crystal, space group, case, functional, remark, result
Gd7Ti8O26 (gadolinium titanium oxide), "P1, no. 1", -, r²SCAN+U shifted to the HSE06 gap, -, computed absorption onset energy minus bandgap 0.04 eV; direct absorption onset at α = 10 μm⁻¹ 4.57 eV; direct-transition absorption coefficient α(589 nm) 0.53 per μm; maximum theoretical PV efficiency for a 0.5-micrometer-thick absorber (direct absorption only) 15.1 %
intermetallic Mn2Fe3Pt3, "R3m, no. 160", at a pressure of 6 GPa, DFT-PBEsol, -, dilatation ΔV/V -2.883 %
Zn2Al, Cmmm, on the lattice of Ag2Al, DFT-r2SCAN, without LO-TO splitting, maximum zone-center phonon frequency (no LO-TO splitting) 211 cm^-1
intermetallic V11Fe, "Immm, no. 71", -, r²SCAN + SOC, -, spin magnetisation 0.16 T
intermetallic RhCo5Ni4, "P3m1, no. 156", -, SevenNet-0 (machine-learned potential), -, G_H 67.60 GPa; VRH-averaged elastic modulus E 183.3 GPa; single-crystal elastic constant C11 312.1 GPa; single-crystal elastic constant C12 194.7 GPa; single-crystal elastic constant C13 132.2 GPa; single-crystal elastic constant C33 367.5 GPa
GaAl3NAs3, P3m1, -, MS1, -, formation energy per atom -0.44 eV atom⁻¹
CoGaGe2 (cobalt gallium germanide), "P3m1, no. 156", -, DFT-r2SCAN, -, net spin moment 0.00 μ_B/atom
α-silver antimony sulfide, "C2/c, no. 15", inner-shell 3d5/2 electrons of Ag atoms, DFT-HSE06, -, VBM-referenced binding energy (BE) 365.02 eV
intermetallic Ti5Mn4Al, "P4/mmm, no. 123", -, DFT-r2SCAN, -, single-crystal elastic constant C11 209 GPa; single-crystal elastic constant C12 45.0 GPa; single-crystal elastic constant C13 60.8 GPa; single-crystal elastic constant C33 191 GPa; single-crystal elastic constant C44 51.5 GPa; single-crystal elastic constant C66 60.4 GPa
W3MoS7O, Pm, -, DFT (LDA), doubtful: it includes the strain energy of another functional's geometry, mixing enthalpy with respect to Pmm2 W3MoS8 and Pmm2 W3MoO8 36.21 meV per atom
SnSi3, R-3m, -3% biaxial strain in the (0001) plane, DFT-PBEsol, -, lowest zone-centre optic mode frequency (negative when imaginary) 45.64 cm^-1
CuP2, C2/c, -, DFT-r2SCAN, -, real part of the relative permittivity at 633 nm 13; ε_2 at 633 nm 11